{"formula": "2H-SnS₂", "sg": "P3̄m1, no. 164", "case": "electron carriers", "xc": "PBEsol on HSE06 bands", "remark": "The power factor isn't converged with the carriers' mesh of wavevectors", "drift mobility at 300 K (a) [cm²/(V s)]": 67, "drift mobility at 300 K (c) [cm²/(V s)]": 32}
{"formula": "BaRhSi", "sg": "P4/nmm, no. 129", "xc": "r²SCAN+rVV10", "remark": "metallic, and in good metals electrons carry most of the heat", "bulk over shear modulus": 1.61, "longitudinal sound speed [km/s]": 3.47, "transverse sound speed [km/s]": 2.03, "mean sound speed [km/s]": 2.25, "Debye temperature [K]": 222, "minimum lattice thermal conductivity [W/(m K)]": 0.46}
{"formula": "LaAgO₂", "sg": "P6₃/mmc, no. 194", "case": "electron carriers", "xc": "r²SCAN with spin–orbit coupling", "Seebeck coefficient at 300 K (doping 1e+18 per cm³) [μV/K]": -470, "Seebeck coefficient at 300 K (doping 1e+19 per cm³) [μV/K]": -277, "Seebeck coefficient at 300 K (doping 1e+21 per cm³) [μV/K]": -60}
{"formula": "Y5Sb4S", "sg": "I4/m", "case": "121Sb Mössbauer spectrum", "xc": "r²SCAN+rVV10", "isomer shift against InSb (Sb) [mm/s]": 1.56, "quadrupole coupling (Sb) [mm/s]": 0.31, "field gradient Vzz (Sb) [×10²¹ V/m²]": -0.71, "field gradient's asymmetry (Sb)": 0.09}
{"formula": "Ba2MgGa2P4", "sg": "C2/m", "case": "Fe on Mg's site", "xc": "HSE06", "transition level above valence band (+3/+2) [eV]": 0.04, "transition level below conduction band (+3/+2) [eV]": 0.87}
{"formula": "Pd₃Pb₂Sb", "sg": "P6₃/mmc, no. 194", "xc": "r2SCAN", "density [g/cm³]": 10.95, "energy above competing phases [meV/atom]": 18, "states at Fermi level [per eV per atom]": 0.44}
{"formula": "VNi₂", "sg": "Cmcm, no. 63", "xc": "r2SCAN", "site moments (V) [μB]": 0.66}
{"formula": "MgCd₄Se₄S", "sg": "P1, no. 1", "xc": "PBEsol+D3(BJ)", "hole mass (harmonic mean over directions) [m_e]": 0.271}
{"formula": "BaAuO₂", "sg": "C2/m, no. 12", "xc": "LDA", "volume [Å³/atom]": 17.1}
{"formula": "Sr₂CoTaO₆", "sg": "Fm3̄m, no. 225", "case": "lanthanum-on-strontium substitution", "xc": "r²SCAN with HSE06 band edges", "remark": "further charges may be stable", "transition level above valence band (+1/0) [eV]": 3.58, "transition level below conduction band (+1/0) [eV]": 0.40}
{"formula": "MnPd₆Cu₅", "sg": "Cmmm, no. 65", "xc": "r2SCAN", "states at the Fermi level [per eV per atom]": 0.25}
{"formula": "La3Zn4Ga2", "sg": "C2/m", "xc": "r2SCAN", "magnetic moment [μB/atom]": 0.13}
{"formula": "Sc₃MgAu₄", "sg": "R3̄m, no. 166", "xc": "r2SCAN", "plasma frequency [eV]": 4.64, "rms Fermi velocity [×10⁵ m/s]": 5.92, "resistivity times mean free path [×10⁻¹⁶ Ω m²]": 14.4, "lowest plasma frequency [eV]": 4.12, "highest plasma frequency [eV]": 4.88, "resistivity times mean free path along best axis [×10⁻¹⁶ Ω m²]": 12.9}
{"formula": "Pb₂CoSbO₆", "sg": "Fm3̄m, no. 225", "xc": "r2SCAN", "remark": "doubtful: the cells may be in different spin or electronic states, so their differences needn't come from the stated change", "magnetic moment [μB/atom]": 0.40}
{"formula": "Ca₆GaN₅", "sg": "P6₃/mcm, no. 193", "xc": "r²SCAN with spin–orbit coupling", "remark": "The undoped crystal's own electrons and holes change the coefficient by 10 μV/K or more up to 10¹⁹ per cm³ at 900 K, and the second set's often at heavier doping and lower temperature too. Those values, of which some even have their sign reversed, hang on the gap, and on giving electrons and holes the same relaxation time. r2SCAN usually makes a gap too narrow", "undoped conductivity over relaxation time (a, 600 K) [×10¹⁸ per Ω m s]": 0.00032, "undoped conductivity over relaxation time (a, 900 K) [×10¹⁸ per Ω m s]": 0.019, "undoped conductivity over relaxation time (c, 600 K) [×10¹⁸ per Ω m s]": 0.00040, "undoped conductivity over relaxation time (c, 900 K) [×10¹⁸ per Ω m s]": 0.025}
{"formula": "NO₃Br", "sg": "P2₁2₁2₁, no. 19", "xc": "HSE06+D3", "formation energy [eV/atom]": -0.05}
{"formula": "MoFe₃", "sg": "P4/mmm, no. 123", "xc": "r2SCAN", "formation energy [eV/atom]": 0.10}
{"formula": "La₂Ag₂O₂TeSe", "sg": "P4mm, no. 99", "case": "silver vacancy", "xc": "r²SCAN with HSE06 band edges", "remark": "further charges may be stable", "unpaired electrons (charge 0)": 1, "unpaired electrons (charge -1)": 0.00}
{"formula": "MgAu₂Al", "sg": "Fm3̄m, no. 225", "xc": "HISS", "density of states within about 0.2 eV of the Fermi level [states/eV per atom]": 0.208, "mean Fermi velocity [10⁵ m/s]": 15.74}
{"formula": "LaRhGa₂", "sg": "Cmcm, no. 63", "xc": "r2SCAN", "elastic constant (C11) [GPa]": 157, "elastic constant (C12) [GPa]": 69.9, "elastic constant (C13) [GPa]": 106, "elastic constant (C22) [GPa]": 86.5, "elastic constant (C23) [GPa]": 62.5, "elastic constant (C33) [GPa]": 94.1}
{"formula": "cubic KCl(100) deposited on tetragonal Cs₂HgO₂(001)", "xc": "r²SCAN+rVV10", "work of separation [J/m²]": 0.306, "shortest distance across [Å]": 3.14, "interface dipole [eV]": 1.83}
{"formula": "YBi₃O₄Se₂", "sg": "Amm2, no. 38", "xc": "r2SCAN", "lattice constant a [Å]": 5.473, "lattice constant b [Å]": 5.473, "lattice constant c [Å]": 12.24, "density [g/cm³]": 8.495, "mean distance to the nearest neighbour [Å]": 2.464, "shortest distance from Se to its first shell of neighbours [Å]": 3.190}
{"formula": "Ta₄Mo₃", "sg": "I4/mmm, no. 139", "xc": "r2SCAN", "mean interband ε2 from 800 to 2500 nm": 29}
{"formula": "Sr₃ScAl₂O₈", "sg": "C2/c, no. 15", "xc": "r2SCAN", "magnetic moment [μB/atom]": 0.07}